Calculated properties

Mg5PdIn in P4/mmm was studied in revTPSS, where its density of states within about 0.2 eV of the Fermi level equals 0.334 states/eV per atom.
Th2Zn17-type Pr2Fe17 in R-3m was studied in r²SCAN, where its resistivity times mean free path along worst axis equals 19.8 ×10⁻¹⁶ Ω m² and its spin polarisation of current equals 72 %.
Within r²SCAN, SrRuIrB2 in I-4m2 is found to have a resistivity times mean free path along worst axis of 65.9 ×10⁻¹⁶ Ω m².
Within HSE, monoclinic Ba2Ag2Cd2S5 in C2/m, monoclinic is found to have an energy of formation of -1.17 eV per atom.
Interstitial P in Na4HgP2 in R-3m was studied in r2SCAN+rVV10 with HSE06 band edges, where its unpaired electrons (charge +1) equals 0.00, its unpaired electrons (charge 0) equals 1 and its unpaired electrons (charge -1) equals 0.00.
Within r2SCAN+SOC, tetragonal Na2MgBr2Cl2 in I4/mmm, tetragonal is found to have a volume of 26.0 Å³ per atom.
Within r²SCAN, tetragonal Hf3Rh in P4/mmm, tetragonal is found to have a colour CIELAB (L*) of 80, a colour CIELAB (a*) of -3, a colour CIELAB (b*) of 6 and a colour CIELAB (C*) of 7.
The (30-2) surface of Pt3AlGeSi in P21/c was studied in r²SCAN, where its work function equals 4.57 eV.
Within SOGGA, SrZrP2O8 in C2/m (remark: doubtful) is found to have a hole mass (harmonic mean over directions) of 5.423 m_e.
fergusonite LaNbO4 in C2/c was studied in r²SCAN, where its electronic permittivity by r2SCAN equals 4.48.
Within GGA-PBEsol, the (0 1 0) surface of monoclinic Pt5Cu7 in C2/m, monoclinic (d_slab = 8.1 Å) is found to have a density of states within about 0.2 eV of the Fermi level of 0.709 states/eV per atom.
Within r2SCAN+rVV10, monoclinic CuPt2Se4 in P2/m, monoclinic is found to have a density of 8.96 g/cm³, an energy above competing phases of 18 meV/atom and a cohesive energy of 4.25 eV/atom.
hexagonal GdO in P6_3/mmc, hexagonal was studied in r2SCAN+rVV10, where its volume equals 14.7 Å³ per atom.
Lu6Mo2Fe9Al in P-3m1 was studied in r²SCAN, where its net moment equals 0.00 μB per atom.
Within HSE06 with spin–orbit coupling, holes in hexagonal ScCuSi in P-62m, hexagonal is found to have a Seebeck coefficient at 900 K (doping 1e+18 per cm³) of -14 μV/K, a Seebeck coefficient at 900 K (doping 1e+19 per cm³) of -14 μV/K, a Seebeck coefficient at 900 K (doping 1e+20 per cm³) of -14 μV/K and a Seebeck coefficient at 900 K (doping 1e+21 per cm³) of 4 μV/K.
Within r²SCAN, orthorhombic TiV2Ru in Immm, orthorhombic is found to have a resistivity times mean free path along worst axis of 15.7 ×10⁻¹⁶ Ω m².